Calculated properties

Within r²SCAN, SrB2S4 (Cccm) (at 600 K) is found to have a heat-carrier mean free path (median) of 9.5 nm, a thermal-conductivity-weighted median phonon group velocity of 3.4 km/s and a median τ of heat-carrying phonons of 2.5 ps.
Mn2CrGeS6 (R3) (at 600 K) was studied in r²SCAN, where its heat-carrier mean free path (median) equals 14 nm, its thermal-conductivity-weighted median phonon group velocity equals 2.9 km/s and its median τ of heat-carrying phonons equals 3.9 ps.
CaY2Te4 (Imma) (at 600 K) was studied in r2SCAN+rVV10, where its heat-carrier mean free path (median) equals 18 nm, its thermal-conductivity-weighted median phonon group velocity equals 1.7 km/s and its median τ of heat-carrying phonons equals 10 ps.
Within r²SCAN, MgO (No. 166) (at 300 K) is found to have a heat-carrier mean free path (median) of 13 nm, a thermal-conductivity-weighted median phonon group velocity of 4.9 km/s and a median τ of heat-carrying phonons of 2.6 ps.
Y2CuZnAs2O2 (No. 115) (at 300 K) was studied in r²SCAN, where its heat-carrier mean free path (median) equals 8.1 nm, its thermal-conductivity-weighted median phonon group velocity equals 2.5 km/s and its median τ of heat-carrying phonons equals 4.1 ps.
Within r2SCAN+U, Mn2FeF6 (No. 136) (at 300 K) is found to have a heat-carrier mean free path (median) of 14 nm, a thermal-conductivity-weighted median phonon group velocity of 2.7 km/s and a median τ of heat-carrying phonons of 3.9 ps.
Li2B4O7 (No. 110) (at 600 K) was studied in r²SCAN, where its heat-carrier mean free path (median) equals 7.0 nm, its thermal-conductivity-weighted median phonon group velocity equals 3.5 km/s and its median τ of heat-carrying phonons equals 2.0 ps.
Within r2SCAN+rVV10, Cd4TeSeS2 (I-42m) (at 300 K) is found to have a heat-carrier mean free path (median) of 120 nm, a thermal-conductivity-weighted median phonon group velocity of 1.8 km/s and a median τ of heat-carrying phonons of 64 ps.
Within r²SCAN, Sr3CaCu2O6 (No. 8) (at 600 K) is found to have a heat-carrier mean free path (median) of 12 nm, a thermal-conductivity-weighted median phonon group velocity of 3.3 km/s and a median τ of heat-carrying phonons of 3.5 ps.
Ca3Ga2P4 (No. 15) (at 300 K) was studied in r²SCAN, where its heat-carrier mean free path (median) equals 28 nm, its thermal-conductivity-weighted median phonon group velocity equals 3.2 km/s and its median τ of heat-carrying phonons equals 8.1 ps.
CuCoGaF6 (P-31c) (at 300 K) was studied in r2SCAN+U, where its heat-carrier mean free path (median) equals 3.5 nm, its thermal-conductivity-weighted median phonon group velocity equals 1.9 km/s and its median τ of heat-carrying phonons equals 1.5 ps.
Within r²SCAN, Co2MnSe4 (No. 227) (at 300 K) is found to have a heat-carrier mean free path (median) of 100 nm, a thermal-conductivity-weighted median phonon group velocity of 2.4 km/s and a median τ of heat-carrying phonons of 42 ps.
Within r²SCAN, B20 NiSi (P213) (at 600 K) is found to have a heat-carrier mean free path (median) of 4.3 nm, a thermal-conductivity-weighted median phonon group velocity of 2.9 km/s and a median τ of heat-carrying phonons of 1.4 ps.
Sr5Ge2N6 (No. 15) (at 300 K) was studied in r²SCAN, where its heat-carrier mean free path (median) equals 1.9 nm, its thermal-conductivity-weighted median phonon group velocity equals 1.5 km/s and its median τ of heat-carrying phonons equals 1.4 ps.
Sr2BiFeO6 (P21/c) (at 300 K) was studied in r2SCAN+U, where its heat-carrier mean free path (median) equals 27 nm, its thermal-conductivity-weighted median phonon group velocity equals 2.9 km/s and its median τ of heat-carrying phonons equals 8.9 ps.
β-ZrNBr (at 600 K) was studied in r2SCAN+rVV10, where its heat-carrier mean free path (median) equals 24 nm, its thermal-conductivity-weighted median phonon group velocity equals 2.9 km/s and its median τ of heat-carrying phonons equals 7.2 ps.